Compound & Space group & System & Functional & Remark & Result \\
\hline
Hf$_6$PtIn$_2$ & P$\bar{6}$2m & - & DFT-r2SCAN & - & imaginary dielectric function ε$_2$ (interband only) at 0.5 eV 38; imaginary dielectric function ε$_2$ (interband only) at 0.75 eV 32; imaginary dielectric function ε$_2$ (interband only) at 1 eV 22; imaginary dielectric function ε$_2$ (interband only) at 1.25 eV 19; imaginary dielectric function ε$_2$ (interband only) at 1.5 eV 19; imaginary dielectric function ε$_2$ (interband only) at 2 eV 19 \\
Fm-3m Pd(100) on Ia-3 Lu2O3(100) & - & - & r²SCAN+rVV10 with HSE06 band edges & this method failed a lab check: a barrier's change between two metals on one substrate & n-type barrier height 3.28 eV; p-type barrier height 2.43 eV \\
C$_6$H$_4$Cl$_2$ & P2$_1$/c & - & r²SCAN+rVV10 & - & B/G 2.11; P-wave velocity V$_P$ 3.29 km/s; speed of sound (transverse waves) 1.77 km/s; Debye velocity 1.98 km/s; Debye temperature 256 K; theoretical minimum κ$_L$ 0.72 W/(m·K) \\
LaCuZnP2 & P3m1 & at 300 K & DFT-r2SCAN & - & force from third-order IFCs as % of that from second-order IFCs at classical thermal displacements 20; Γ$_{4ph}$ as a percentage of Γ$_{total}$ for heat-carrying phonons 25; wave-like tunneling share of κ$_L$ in percent 2 \\
zinc-blende GaAs & F-43m & C on As's site next to Se on As's site & DFT-r2SCAN & - & minimum computed energy of the pair at 5.67 Å relative to the pair at its shortest separation (total charge 0) 0.08 eV \\
cubic YSb(100) on hexagonal WSe$_2$(0001) & - & - & r²SCAN+rVV10 & this method failed a lab check: work of separation & work of interfacial separation 0.35 J/m^2 \\
ScGaS$_2$ & P6$_3$/mmc & - & DFT-r2SCAN & - & formation energy relative to the convex hull 162 meV per atom; cohesive energy of the solid 4.60 eV per atom; ρ 3.53 g/cm3 \\
MgPdTi$_6$S$_{12}$ & C2/m & - & DFT-r2SCAN & - & average atomic basin volume of magnesium from Bader analysis 5.6 Å3; average atomic basin volume of palladium from Bader analysis 16.4 Å3; average atomic basin volume of titanium from Bader analysis 8.9 Å3; average atomic basin volume of sulfur from Bader analysis 24.6 Å3 \\
monoclinic BiAl(BO3)2 & #5 & - & HSEsol & - & formation energy per atom -2.4 eV per atom \\
Mg$_2$Ir$_5$SiB$_2$ & P4/mbm & holes & HSE06 with spin–orbit coupling & - & S (300 K, doping 1e+18 cm⁻³) 4 μV/K; S (300 K, doping 1e+19 cm⁻³) 4 μV/K; S (300 K, doping 1e+20 cm⁻³) 4 μV/K; S (300 K, doping 1e+21 cm⁻³) 2 μV/K \\
CuV2Te4 & Fd-3m & - & r²SCAN+rVV10 & - & formation energy per atom -0.4 eV per atom \\
ordered Zr$_{0.5}$Ti$_{1.5}$Co & Cmcm & - & DFT-r2SCAN & - & DOS(E$_F$) 0.84 per eV per atom \\
glassy ITZO (Zn:In:Sn = 50:39:11) & - & - & r²SCAN+rVV10 & a learned potential made the glass & mass density 6.26 g/cm3 \\
PbCrPuO6 & P-31c & - & r²SCAN+U & - & atomic volume 14 Å^3/atom \\
MgPd$_6$In & P$\bar{6}$m2 & - & DFT-r2SCAN & - & imaginary dielectric function ε$_2$ (interband only) at 3 eV 9.9; imaginary dielectric function ε$_2$ (interband only) at 5 eV 4.8 \\
ordered PbSnTe$_{0.5}$S$_{0.5}$Se & Cm & - & vdW-DF-C09 & doubtful: it includes the strain energy of another functional's geometry & formation energy per atom -0.5 eV per atom \\